Calculated properties

Task: estimate the LDA result for ordered HgSe0.5S0.5 [#115].
Answer: unit-cell volume (4 atoms) 105.3 Å³ and volume per atom 26.32 Å³

Task: estimate the r2SCAN result for intermetallic LuPt4Al [#139].
Answer: unit-cell volume 381.4 Å³ and number of formula units Z 4

Task: estimate the r2SCAN result for intermetallic TaRu2 [#62].
Answer: unit-cell volume 180.2 Å³, number of atoms in the cell 12 and volume per atom 15.02 Å³

Q: What does r2SCAN give for HfTi2GeN [#63]?
A: The unit-cell volume (20 atoms) is 286.2 Å³ and the volume per atom is 14.31 Å³.